First-principles data

crystal & space group & theory & energy above the convex hull [meV/atom] & cohesive energy per atom [eV per atom] & density of states at the Fermi level [per eV per atom] & unrenormalized Sommerfeld coefficient γ$_{0}$ [mJ/(mol K²)] & calculated density [g/cc] \\
\hline
Nb$_{3}$Fe$_{8}$Zn & No. 160 & DFT-r2SCAN & 39 & 4.85 & 0.82 & 23.0 & 8.23 \\